Calculated properties

compound; space group; functional; result
Cu2PdF6; C2/c; r²SCAN+U; "conventional cell volume 510.5 Å³; number of formula units Z 4"
NiRu3Cu8; P-3m1; HSE06 hybrid DFT; "volume of the unit cell 146.6 Å³; number of formula units Z 1"
rhombohedral La2NiMnO6; R-3; r²SCAN+U; "volume of the conventional unit cell (hexagonal axes) 349.2 Å³; number of formula units Z 3; volume per atom 11.64 Å³"
Nb2ZnC; P63/mmc; r2SCAN meta-GGA; unit cell volume (8 atoms) 116.2 Å³